First-principles data

Ca2LaAgF8 in No. 139 (at T = 300 K) was studied in DFT-r2SCAN, where its upper cut-off frequency enclosing 50% of the integrated spectral thermal conductivity κ(ω) equals 50 cm-1 and its upper cut-off frequency enclosing 90% of the integrated spectral thermal conductivity κ(ω) equals 215 cm-1. Within DFT-r2SCAN, BaTiIrO6 in No. 149 (at T = 300 K) is found to have an upper cut-off frequency enclosing 50% of the integrated spectral thermal conductivity κ(ω) of 47 cm-1 and an upper cut-off frequency enclosing 90% of the integrated spectral thermal conductivity κ(ω) of 134 cm-1. Within DFT-r2SCAN, Ba2Sr2Y2Cu6O13 in Fmm2 (at 300 K) is found to have an upper cut-off frequency enclosing 50% of the integrated spectral thermal conductivity κ(ω) of 62 cm-1 and an upper cut-off frequency enclosing 90% of the integrated spectral thermal conductivity κ(ω) of 344 cm-1. AgAuSe4 in No. 13 (at T = 600 K) was studied in DFT-r2SCAN, where its upper cut-off frequency enclosing 50% of the integrated spectral thermal conductivity κ(ω) equals 24 cm-1 and its upper cut-off frequency enclosing 90% of the integrated spectral thermal conductivity κ(ω) equals 62 cm-1. Within DFT-r2SCAN, Sc3RhO6 in No. 148 (at T = 600 K) is found to have an upper cut-off frequency enclosing 50% of the integrated spectral thermal conductivity κ(ω) of 84 cm-1 and an upper cut-off frequency enclosing 90% of the integrated spectral thermal conductivity κ(ω) of 210 cm-1. BaPt4As6 in C2/c (at 600 K) was studied in DFT-r2SCAN, where its upper cut-off frequency enclosing 50% of the integrated spectral thermal conductivity κ(ω) equals 43 cm-1 and its upper cut-off frequency enclosing 90% of the integrated spectral thermal conductivity κ(ω) equals 94 cm-1. Within DFT-r2SCAN, Zr(C2O4)(OH)2 in No. 15 (at T = 300 K) is found to have an upper cut-off frequency enclosing 50% of the integrated spectral thermal conductivity κ(ω) of 66 cm-1 and an upper cut-off frequency enclosing 90% of the integrated spectral thermal conductivity κ(ω) of 194 cm-1. A-type yttrium(III) oxide in No. 164 (at T = 300 K) was studied in DFT-r2SCAN, where its upper cut-off frequency enclosing 50% of the integrated spectral thermal conductivity κ(ω) equals 87 cm-1 and its upper cut-off frequency enclosing 90% of the integrated spectral thermal conductivity κ(ω) equals 323 cm-1. La2NiO4 in P42/ncm (at 300 K) was studied in r2SCAN+U, where its upper cut-off frequency enclosing 50% of the integrated spectral thermal conductivity κ(ω) equals 58 cm-1 and its upper cut-off frequency enclosing 90% of the integrated spectral thermal conductivity κ(ω) equals 315 cm-1. Within DFT-r2SCAN, MgZnSnO4 in No. 74 (at T = 600 K) is found to have an upper cut-off frequency enclosing 50% of the integrated spectral thermal conductivity κ(ω) of 67 cm-1 and an upper cut-off frequency enclosing 90% of the integrated spectral thermal conductivity κ(ω) of 195 cm-1. Ba3Sc2WO9 in P-3m1 (at 300 K) was studied in DFT-r2SCAN, where its upper cut-off frequency enclosing 50% of the integrated spectral thermal conductivity κ(ω) equals 68 cm-1 and its upper cut-off frequency enclosing 90% of the integrated spectral thermal conductivity κ(ω) equals 299 cm-1. Within DFT-r2SCAN, Ta2Ni3S8 in No. 55 (at T = 600 K) is found to have an upper cut-off frequency enclosing 50% of the integrated spectral thermal conductivity κ(ω) of 57 cm-1 and an upper cut-off frequency enclosing 90% of the integrated spectral thermal conductivity κ(ω) of 149 cm-1. Zr5Te6 in No. 164 (at T = 300 K) was studied in r2SCAN+rVV10, where its upper cut-off frequency enclosing 50% of the integrated spectral thermal conductivity κ(ω) equals 28 cm-1 and its upper cut-off frequency enclosing 90% of the integrated spectral thermal conductivity κ(ω) equals 100 cm-1. Within r2SCAN+rVV10, SrAl2Se2S2 in No. 66 (at T = 300 K) is found to have an upper cut-off frequency enclosing 50% of the integrated spectral thermal conductivity κ(ω) of 45 cm-1 and an upper cut-off frequency enclosing 90% of the integrated spectral thermal conductivity κ(ω) of 158 cm-1. Within DFT-r2SCAN, InGeO3 in No. 162 (at T = 300 K) is found to have an upper cut-off frequency enclosing 50% of the integrated spectral thermal conductivity κ(ω) of 49 cm-1 and an upper cut-off frequency enclosing 90% of the integrated spectral thermal conductivity κ(ω) of 132 cm-1. Within r2SCAN+U, Ca2FeGaO5 in Pnma (at 300 K) is found to have an upper cut-off frequency enclosing 50% of the integrated spectral thermal conductivity κ(ω) of 60 cm-1 and an upper cut-off frequency enclosing 90% of the integrated spectral thermal conductivity κ(ω) of 263 cm-1. Within DFT-r2SCAN, NaAgO in No. 139 (at T = 300 K) is found to have an upper cut-off frequency enclosing 50% of the integrated spectral thermal conductivity κ(ω) of 45 cm-1 and an upper cut-off frequency enclosing 90% of the integrated spectral thermal conductivity κ(ω) of 222 cm-1. Within r2SCAN+U, Mg6CoMnO8 in P4/mmm (at 600 K) is found to have an upper cut-off frequency enclosing 50% of the integrated spectral thermal conductivity κ(ω) of 96 cm-1 and an upper cut-off frequency enclosing 90% of the integrated spectral thermal conductivity κ(ω) of 311 cm-1. Within r2SCAN+rVV10, chalcopyrite MgSnAs2 (at T = 300 K) is found to have an upper cut-off frequency enclosing 50% of the integrated spectral thermal conductivity κ(ω) of 34 cm-1 and an upper cut-off frequency enclosing 90% of the integrated spectral thermal conductivity κ(ω) of 85 cm-1. Zn2MnPd2O8 in No. 12 (at T = 300 K) was studied in DFT-r2SCAN, where its upper cut-off frequency enclosing 50% of the integrated spectral thermal conductivity κ(ω) equals 60 cm-1 and its upper cut-off frequency enclosing 90% of the integrated spectral thermal conductivity κ(ω) equals 153 cm-1. Within r2SCAN+U, CrGeWO6 in No. 102 (at T = 300 K) is found to have an upper cut-off frequency enclosing 50% of the integrated spectral thermal conductivity κ(ω) of 76 cm-1 and an upper cut-off frequency enclosing 90% of the integrated spectral thermal conductivity κ(ω) of 187 cm-1. SrLaAl3O7 in No. 35 (at T = 300 K) was studied in DFT-r2SCAN, where its upper cut-off frequency enclosing 50% of the integrated spectral thermal conductivity κ(ω) equals 54 cm-1 and its upper cut-off frequency enclosing 90% of the integrated spectral thermal conductivity κ(ω) equals 348 cm-1. CuBeGaSe3 in No. 8 (at T = 600 K) was studied in DFT-r2SCAN, where its upper cut-off frequency enclosing 50% of the integrated spectral thermal conductivity κ(ω) equals 39 cm-1 and its upper cut-off frequency enclosing 90% of the integrated spectral thermal conductivity κ(ω) equals 93 cm-1. Al(TeO3)F in P21/c (at 600 K) was studied in DFT-r2SCAN, where its upper cut-off frequency enclosing 50% of the integrated spectral thermal conductivity κ(ω) equals 67 cm-1 and its upper cut-off frequency enclosing 90% of the integrated spectral thermal conductivity κ(ω) equals 262 cm-1. Ni2PdTiO6 in No. 146 (at T = 600 K) was studied in r2SCAN+U, where its upper cut-off frequency enclosing 50% of the integrated spectral thermal conductivity κ(ω) equals 80 cm-1 and its upper cut-off frequency enclosing 90% of the integrated spectral thermal conductivity κ(ω) equals 192 cm-1. Within DFT-r2SCAN, hexagonal iron monogermanide in No. 191 (at T = 600 K) is found to have an upper cut-off frequency enclosing 50% of the integrated spectral thermal conductivity κ(ω) of 94 cm-1 and an upper cut-off frequency enclosing 90% of the integrated spectral thermal conductivity κ(ω) of 224 cm-1. Zn3MnFe8O16 in No. 115 (at T = 600 K) was studied in r2SCAN+U, where its upper cut-off frequency enclosing 50% of the integrated spectral thermal conductivity κ(ω) equals 64 cm-1 and its upper cut-off frequency enclosing 90% of the integrated spectral thermal conductivity κ(ω) equals 126 cm-1. Within r2SCAN+rVV10, RbCu3Se2 in No. 164 (at T = 300 K) is found to have an upper cut-off frequency enclosing 50% of the integrated spectral thermal conductivity κ(ω) of 34 cm-1 and an upper cut-off frequency enclosing 90% of the integrated spectral thermal conductivity κ(ω) of 83 cm-1. SrGa2S4 in Fddd (at 600 K) was studied in DFT-r2SCAN, where its upper cut-off frequency enclosing 50% of the integrated spectral thermal conductivity κ(ω) equals 34 cm-1 and its upper cut-off frequency enclosing 90% of the integrated spectral thermal conductivity κ(ω) equals 71 cm-1. Within r2SCAN+rVV10, Ba2Hf3S8 in No. 12 (at T = 600 K) is found to have an upper cut-off frequency enclosing 50% of the integrated spectral thermal conductivity κ(ω) of 30 cm-1 and an upper cut-off frequency enclosing 90% of the integrated spectral thermal conductivity κ(ω) of 95 cm-1. PdCuAsO in No. 129 (at T = 300 K) was studied in DFT-r2SCAN, where its upper cut-off frequency enclosing 50% of the integrated spectral thermal conductivity κ(ω) equals 59 cm-1 and its upper cut-off frequency enclosing 90% of the integrated spectral thermal conductivity κ(ω) equals 218 cm-1. Within DFT-r2SCAN, Ti8GeSi7 in P-1 (at 300 K) is found to have an upper cut-off frequency enclosing 50% of the integrated spectral thermal conductivity κ(ω) of 84 cm-1 and an upper cut-off frequency enclosing 90% of the integrated spectral thermal conductivity κ(ω) of 187 cm-1.